With PBEsol, we obtain for Al4AsN3 (Cm) a volume of the unit cell (Z = 2) of 208.7 Å³ and a volume per atom of 13.05 Å³.

With r2SCAN+rVV10, we obtain for C4H14Cl4CuN2 (P21/c) a unit-cell volume of 497.5 Å³ and a number of formula units Z of 2.

With r2SCAN, we obtain for boric oxide (P61) a cell volume V (Z = 6) of 215.7 Å³ and a volume per atom of 7.190 Å³.

With r2SCAN, we obtain for Sr2ScPd4Sb3 (P-4m2) a volume of the unit cell (Z = 1) of 230.4 Å³ and a volume per atom of 23.04 Å³.